{"formula": "amorphous SiN1.333", "case": "point defect Cr_Si", "xc": "HSE06", "remark": "this method missed its lab check in oxides; a learned potential made the glass", "standard deviation over sites of the vertical level above valence band (charge 0 to -1) [eV]": 0.53, "standard deviation over sites of the vertical level above valence band (charge -1 to 0) [eV]": 0.51, "standard deviation over sites of the vertical level above valence band (charge -2 to -1) [eV]": 0.36}
{"formula": "amorphous Al2HfO5", "case": "point defect N_O", "xc": "HSE06", "remark": "this method missed its lab check; a learned potential made the glass", "standard deviation over sites of the vertical level above valence band (charge 0 to -1) [eV]": 0.29, "standard deviation over sites of the vertical level above valence band (charge -1 to 0) [eV]": 0.41}
{"formula": "amorphous SiO2", "case": "point defect O_i", "xc": "HSE06", "remark": "this method missed its lab check; a learned potential made the glass; HSE06 spreads holes too much in silica; often inside a band", "standard deviation over sites of the vertical level above valence band (charge 0 to +1) [eV]": 0.04, "standard deviation over sites of the vertical level above valence band (charge -1 to -2) [eV]": 0.29}
{"formula": "amorphous Nb2O5", "case": "point defect Ni_i", "xc": "HSE06", "remark": "this method missed its lab check; a learned potential made the glass; only 2 of 6 sites gave a value", "standard deviation over sites of the vertical level above valence band (charge 0 to +1) [eV]": 0.19}
{"formula": "amorphous Si2N2O", "case": "Bi on Si's site", "xc": "HSE06", "remark": "this method missed its lab check in oxides; a learned potential made the glass; often inside a band", "standard deviation over sites of the vertical level above valence band (charge -1 to -2) [eV]": 0.20}
{"formula": "hydrogenated amorphous silicon, with 10% H", "case": "electrons trapped by the film itself", "xc": "HSE06", "remark": "this method missed its lab check in oxides; a learned potential made the glass", "standard deviation over sites of the vertical level above valence band (charge -1 to 0) [eV]": 0.49}
{"formula": "amorphous TiO2", "case": "point defect Rh_Ti", "xc": "HSE06", "remark": "this method missed its lab check; a learned potential made the glass; only 2 of 6 sites gave a value", "standard deviation over sites of the vertical level above valence band (charge -1 to -2) [eV]": 0.09, "standard deviation over sites of the vertical level above valence band (charge -2 to -3) [eV]": 0.16}
{"formula": "amorphous Ta2O5", "case": "point defect H_O", "xc": "HSE06", "remark": "this method missed its lab check; a learned potential made the glass; only 3 of 6 sites gave a value", "standard deviation over sites of the vertical level above valence band (charge -1 to 0) [eV]": 0.82}
{"formula": "amorphous AlN", "case": "Zr on Al's site", "xc": "HSE06", "remark": "this method missed its lab check in oxides; a learned potential made the glass", "standard deviation over sites of the vertical level above valence band (charge 0 to +1) [eV]": 0.29}
{"formula": "amorphous Al2O3", "case": "point defect S_Al", "xc": "HSE06", "remark": "this method missed its lab check; a learned potential made the glass; only 3 of 6 sites gave a value; often inside a band", "standard deviation over sites of the vertical level above valence band (charge +1 to +2) [eV]": 0.08}
{"formula": "amorphous La2Si2O7", "case": "point defect V_O", "xc": "HSE06", "remark": "this method missed its lab check; a learned potential made the glass", "standard deviation over sites of the vertical level above valence band (charge +1 to +2) [eV]": 1.42, "standard deviation over sites of the vertical level above valence band (charge +1 to 0) [eV]": 0.81, "standard deviation over sites of the vertical level above valence band (charge 0 to +1) [eV]": 0.78, "standard deviation over sites of the vertical level above valence band (charge -1 to 0) [eV]": 0.26, "standard deviation over sites of the vertical level above valence band (charge -2 to -1) [eV]": 0.87}
{"formula": "amorphous Hf2Si2N2O5", "case": "holes trapped by the film itself", "xc": "HSE06", "remark": "this method missed its lab check in oxides; a learned potential made the glass", "standard deviation over sites of the vertical level above valence band (charge +1 to 0) [eV]": 0.24}
{"formula": "amorphous SrTiO3", "case": "point defect Ge_Ti", "xc": "HSE06", "remark": "this method missed its lab check; a learned potential made the glass", "standard deviation over sites of the vertical level above valence band (charge -2 to -1) [eV]": 0.19}
{"formula": "amorphous SnO2", "case": "point defect Cl_i", "xc": "HSE06", "remark": "this method missed its lab check; a learned potential made the glass", "standard deviation over sites of the vertical level above valence band (charge -1 to 0) [eV]": 0.22}
{"formula": "amorphous Si4N2O5", "case": "point defect O_i", "xc": "HSE06", "remark": "this method missed its lab check in oxides; a learned potential made the glass; HSE06 spreads holes too much in silica", "standard deviation over sites of the vertical level above valence band (charge -1 to -2) [eV]": 0.78}
{"formula": "amorphous Al2MgO4", "case": "point defect N_i", "xc": "HSE06", "remark": "this method missed its lab check; a learned potential made the glass; often inside a band", "standard deviation over sites of the vertical level above valence band (charge 0 to -1) [eV]": 0.50, "standard deviation over sites of the vertical level above valence band (charge -2 to -3) [eV]": 0.34}